| compound | space group | system | theory | remark | result |
|---|---|---|---|---|---|
| stibnite Sb2S3 | Pnma, no. 62 | S-site N, 4c site (0.38, 0.25, 0.56) | r2SCAN+rVV10 with HSE06 band edges | - | (3+/2+) CTL above the VBM 0.38 eV |
| beta-Ga2O3 | - | N–Ti complex (N_O–Ti_Ga) | HSE | N_O–Ti_Ga(+5) may not be converged; the host may rearrange around N_O–Ti_Ga(+5) | E_bind (positive means attraction) for (N_O–Ti_Ga)[5+] formed from N_O[4+] + Ti_Ga[+] -1.96 eV |
| tetragonal C1 Ti2 V1 Zn1 | P4/mmm, no. 123 | - | r²SCAN | - | average QTAIM charge of Ti 1.37 e; average QTAIM charge of V 0.88 e; average QTAIM charge of Zn -1.30 e; average QTAIM charge of C -2.30 e |
| Ag6TaVS8 | P-4m2 | - | r2SCAN+rVV10 | - | hole effective mass in the ab plane 0.85 m₀; hole eff. mass (c direction) 0.76 m₀ |
| orthorhombic P2 Sn1 | Cmmm, no. 65 | - | r²SCAN | - | real relative permittivity (n² − k²) at 633 nm 3.1; Im(ε) at 633 nm 18 |
| orthorhombic Fe3 Ni2 Rh3 | Immm, no. 71 | - | r2SCAN + SOC | - | Ni orbital moment for magnetization along the c axis 0.061 μ_B; orbital magnetic moment of nickel with spins along the a axis 0.052 μ_B |
| rhombohedral Cr1 F6 Ge1 | R-3m, no. 166 | lattice fixed to that of GeWF6 | GGA-PBEsol | - | ⟨d_NN⟩ 1.891 angstrom; ⟨d_NN⟩ (Cr site, 6-fold coordination) 2.127 angstrom |
| Lu5Ir3 | P63/mcm | - | r²SCAN | - | imaginary part of the interband dielectric function at 3 eV 16; imaginary part of the interband dielectric function at 5 eV 6.9 |